Calculated properties

Y7TaPd40Sn8 (I4/mmm) by r2SCAN => bulk modulus 139 GPa
Zr6O2N (P-31m) by r2SCAN => bulk modulus 173 GPa
BiAlF6 (R-3) by PBEsol => bulk modulus 14 GPa
NbCoGe (P4/nmm) by MACE-MPA-0 (machine-learned potential) => bulk modulus 187 GPa
Ta6ReCo6 (R-3m) by r2SCAN => bulk modulus 220 GPa
FeMo3S4 (P-1) by r2SCAN => bulk modulus 95 GPa
LaAuGe (P6_3mc) by r2SCAN => bulk modulus 86 GPa
calcite CaCO3 (R-3c) by HSE06+D3 => bulk modulus 85 GPa; vs experiment: bulk modulus 70 GPa (calcite, from single-crystal elastic constants)
Nb2Fe3Ni (R-3m) by r2SCAN => bulk modulus 180 GPa
GaAl4 (R-3m) by r2SCAN => bulk modulus 85 GPa
Sc6Co5Ru (Immm) by r2SCAN => bulk modulus 105 GPa
C12H8INO2 (Fdd2) by r2SCAN+rVV10 => bulk modulus 16 GPa